Computed values

GFN1-xTB (tight binding) predicts that Ti4C3Bi in P63/mmc has a G_Hill of 62.22 GPa, a VRH-averaged elastic modulus E of 166.2 GPa, an elastic tensor component C11 of 281.1 GPa, an elastic tensor component C12 of 116.4 GPa, an elastic tensor component C13 of 114.5 GPa and an elastic tensor component C33 of 264.0 GPa. DFT (r2SCAN) predicts that RbBi₂SeO₃F₅ in P2₁/c has a hole eff. mass (b direction) of 0.71 m0, an effective mass of holes in the c direction of 0.75 m0 and a hole effective mass along a of 4.4 m0. r2SCAN+rVV10 predicts that Ga₂I₃ in P2₁/c has a formation energy of -0.4 eV atom⁻¹. DFT (r2SCAN) predicts that Al₂ZrSc in Amm2 has a ħω_p of 3.70 eV, a root-mean-square Fermi velocity of 3.85 ×10⁵ m/s, a ρλ of 15.1 ×10⁻¹⁶ Ω m², a smallest principal plasma frequency of 2.58 eV, a highest plasma frequency ωp in any direction of 5.17 eV and a ρλ along the most favorable axis of 8.14 ×10⁻¹⁶ Ω m². r2SCAN+rVV10 with HSE06 band edges gives tetragonal ZnGa₂Te₄ (100) contacted by cubic LaZn (100) (remark: this method failed a lab check: a barrier's change between two metals on one substrate) an electron barrier height of 0.67 eV and a hole barrier height of 0.87 eV. DFT (r2SCAN) predicts that AlPt₅Pa (001) in P4/mmm has a surface energy γ of 1.7 J m⁻². DFT (r2SCAN) gives TlMoO₆P in Fddd a Tl 6s electron count per atom (filled states) of 1.9, a thallium 6s band centre (filled states only, valence band top at zero) of -1.93 eV, a Tl 6p electron count per atom (filled states) of 0.4, a thallium 6p band centre (filled states only, valence band top at zero) of -2.76 eV, a Mo 4d electron count per atom (filled states) of 3.4 and a molybdenum 4d band centre (filled states only, valence band top at zero) of -4.08 eV. r2SCAN + spin-orbit coupling gives Mn₂TiB₄ in Immm a Ti orbital moment for magnetization along the b axis of -0.008 μB.